Calculated properties

Crystal  Symmetry  System  Functional  Remark  Result
Au2SbTe  R3m  -  r2SCAN  -  resistivity times mean free path along worst axis 14.4 ×10⁻¹⁶ Ω m²
Cr2MnAl  Immm  -  r2SCAN  -  colour CIELAB (L*) 75; colour CIELAB (a*) -1; colour CIELAB (b*) -1; colour CIELAB (C*) 1
YGaTe₂  R-3m, No. 166  -  HSE06  -  theoretical band gap 0.2 eV
La2FeAgC  P4/mmm  -  r2SCAN  -  log moment slope with log volume 1.04; hydrostatic bulk modulus 78.1 GPa
Cu₃NbTe₂S₂  Cmm2, No. 35  -  r2SCAN  -  mean electron effective mass 1.10 electron masses
Hf₃O (2-1-11) surface  P-31m, No. 162  -  PBEsol  -  work function 3.8 eV
TaPtAl  F-43m  -  r2SCAN  -  vibrational free energy (50 K) 36 meV/atom; vibrational free energy (100 K) 33 meV/atom; vibrational free energy (200 K) 17 meV/atom; vibrational free energy (298 K) -9 meV/atom; vibrational free energy (600 K) -131 meV/atom; vibrational free energy (1000 K) -353 meV/atom
CuIn₂AsS₂  I-4m2, No. 119  temperature: 300  HSE06  -  lattice thermal conductivity in its best direction at 300 K by the Boltzmann equation in HSE06 6.94 W/(m K); mean lattice thermal conductivity with one isotope of each element at 300 K by the Boltzmann equation in HSE06 6.52 W/(m K); share of the heat-carrying phonons' scattering that is by four-phonon collisions at 300 K by the Boltzmann equation in HSE06 18.5 %; free path beyond which half of the heat is carried at 300 K by the Boltzmann equation in HSE06 166.8 nm; lattice thermal conductivity along a at 300 K by the Boltzmann equation in HSE06 6.94 W/(m K); lattice thermal conductivity along b at 300 K by the Boltzmann equation in HSE06 6.94 W/(m K)
LaCrS₃  Pnma, No. 62  -  r2SCAN  -  net magnetic moment 0.0 μB per atom
LaAuSO₂  P2₁, No. 4  -  MACE-MPA-0 (machine-learned potential)  -  lowest optical phonon at the zone centre (negative if imaginary) 36.53 cm⁻¹
cesium hexafluoroantimonate  R-3, No. 148  -  r2SCAN  -  distance to the next valence band 0.00 eV
NiTeO₄  P2₁/c, No. 14  -  r2SCAN+U  not an altermagnet  spin polarisation of a current along its best direction 0.00 %; largest altermagnetic splitting 0.00 eV; mean altermagnetic splitting 0.000 eV
Sc₂Zr₂Ag  I4/mmm, No. 139  -  PBEsol  -  theoretical band gap 0.0 eV
BaCa₂V₂O₈  R-3, No. 148  -  r2SCAN  -  distance to the next valence band 0.00 eV
Mg₁₆Al₁₂Sn  Cm, No. 8  -  r2SCAN  -  resistivity times mean free path along worst axis 23.0 ×10⁻¹⁶ Ω m²
thorium(IV) nitride  R-3m, No. 166  -  r2SCAN  -  highest phonon frequency 645 cm-1; highest longitudinal phonon frequency at gamma 627 cm-1; mean phonon frequency 271 cm-1; Debye temperature of the mean phonon frequency 520 K; widest phonon gap 0 cm-1; zero point energy 50.5 meV/atom